According to r²SCAN, Pb3FeZr5 (P63/mcm) has an avg. spin mag. moment per Fe integration sphere of 2.35 μ_B.
At the r²SCAN level, CoTi5 (P63/mmc) shows an avg. spin mag. moment per Co integration sphere of 0.40 μ_B.